First-principles data

According to DD-RSH-CAM, AgAlO2 (space group Pna21) (+3.6% shear strain between [001] and [010]) (remark: doubtful: differences from other cells or methods may come from unequal k-meshes, smearings or other settings) has a calculated smallest direct gap of 4.270 eV.

At the r²SCAN level, Ca4Ta2O9 (space group #176) shows an elastic constant (C11) of 222 GPa, an elastic constant (C12) of 105 GPa, an elastic constant (C13) of 59.2 GPa, an elastic constant (C33) of 132 GPa and an elastic constant (C44) of 46.3 GPa.

According to PBEsol+DMFT, CoPt2Ni (space group #12) has a largest lasting moment of a d shell in the paramagnet of 1.637 μB, a largest instantaneous moment of a d shell of 1.917 μB and a mass enhancement of the quasiparticles of 3.742.

According to r2SCAN with HSE06 band edges, H_{i} in LiAg2PS4 (space group #121) has a transition level above valence band (+1/-1) of 1.36 eV and a transition level below conduction band (+1/-1) of 1.40 eV.

According to r²SCAN, Au5Zn5Al (space group #2) has a states at Fermi level with spin-orbit coupling of 0.24 per eV per atom.

At the r²SCAN level, SrCrO4 (space group #63) shows an energy above hull of 15 meV/atom, a cohesive energy of 5.31 eV/atom and a density of 3.63 g/cm³. As measured, SrCrO4 (monoclinic, P21/c) has a density of 3.895 g/cm³ (288 K).

According to r²SCAN, CaPt2Au10 (space group Fmmm) has an electrons per atom (filled shells, Pt 5d) of 9.2, a band centre from the Fermi level (filled shells, Pt 5d) of -2.79 eV, an electrons per atom (filled shells, Au 5d) of 9.8 and a band centre from the Fermi level (filled shells, Au 5d) of -4.18 eV.

At the PBE0 level, Cs3RbPb5Po(CO3)4F4 (space group #160) shows a volume of 20 Å³ per atom.

At the HSE level, Y3Pd2In3 (space group P-62m) (-0.8% biaxial strain in the (0001) plane) shows a volume of 23 Å³ per atom.

At the r²SCAN level, Ru2Si (space group #62) shows a states at the Fermi level per eV per atom of its element (Ru 4d) of 0.97 and a states at the Fermi level per eV per atom of its element (Si 3p) of 0.11.

At the r²SCAN level, CuPt-type PdAg shows a bulk modulus of 143 GPa.

According to r2SCAN+rVV10, LaCoIn2Te (space group #123) has a resistivity times mean free path along worst axis of 53.3 ×10⁻¹⁶ Ω m².